First-principles data

Q: What does hybrid DFT (HSE06) give for Cs2SnCl2I2 (space group I4/mmm, No. 139)?
A: The unit cell volume is 614.3 Å³ and the number of formula units Z is 2.

Q: What does DFT-PBEsol give for Fe3AlSi2 (space group P4/mmm)?
A: The unit cell volume (6 atoms) is 63.31 Å³.